Crystal, Space group, Case, Functional, Result
CuBr₂ (cupric bromide), C2/m, -, HSE06, computed band gap 1.57 eV
CaY2O4, Pnma, at 300 K, r²SCAN, "κL,a 2.1 W/(m·K); lattice thermal conductivity κl in the b direction 4.7 W/(m·K); lattice thermal conductivity along [001] 2.1 W/(m·K)"
Na₂DyHoS₄, P2/m, -, r²SCAN, electron effective mass along b 0.49 mₑ; electron m* at 3° relative to the a axis 0.50 mₑ; electron mass 3° off the ab-plane normal 0.73 mₑ
NaSr₃CoO₆, R3̄c, -, r2SCAN+U shifted to the HSE06 gap, computed absorption onset relative to the band gap 0.05 eV; optical absorption edge at 10 μm⁻¹ (direct transitions only) 2.27 eV; 589 nm absorption coefficient due to k-conserving transitions 0.00 per μm; ideal solar cell efficiency for a 0.5 μm thick absorber with direct absorption only 18.4 %
Rb4I3Cl, Cmmm, -, r2SCAN+rVV10, a-axis electron effective mass 0.37 mₑ; electron effective mass along b 0.37 mₑ; effective electron mass in the c direction 0.38 mₑ
K₂AgCuTe₂, P6̄m2, -, SevenNet-0 (machine-learned potential), E_f -0.63 eV atom⁻¹
MgCdSi₂Sb₄, I4̄, -, r²SCAN, E_f -0.05 eV atom⁻¹
Mn₂TiS₄, C2/m, -, r²SCAN, centroid of the Mn-projected phonon DOS 148 cm^-1; centroid of the Ti-projected phonon DOS 189 cm^-1; centroid of the S-projected phonon DOS 235 cm^-1